K₃PuSb₂Te₆ (C2/m) was studied in r²SCAN+rVV10, where its m_e*[100] equals 9.5 mₑ and its effective electron mass in the b direction equals 16 mₑ.

Within r²SCAN with spin–orbit coupling, Ge₃Te₂Se (P-3m1) (remark: The undoped crystal's own electrons and holes change the coefficient by 10 μV/K or more up to 10¹⁸ per cm³ at 300 K, up to 10¹⁹ at 600 K and up to 10²⁰ at 900 K, and the second set's often at heavier doping and lower temperature too. Those values hang on the gap, and on giving electrons and holes the same relaxation time. r2SCAN usually makes a gap too narrow. HSE06 gives these bands a gap of 0.29 eV) is found to have an intrinsic thermopower at 900 K with a scattering rate proportional to the density of states of 67 μV/K.

Within r²SCAN+rVV10, cubic magnesium stannide (110) covered by orthorhombic platinum monogermanide (001) is found to have a shortest interatomic distance across the interface of 2.63 Å and a dipole-induced potential shift at the interface of 0.95 eV.

Within DFT (r2SCAN), CaNiCu (Imma) is found to have a d_NN(Cu–Cu) of 2.54 Å, a shortest Ni–Cu bond length of 2.56 Å and a shortest Ca–Ni bond length of 2.99 Å.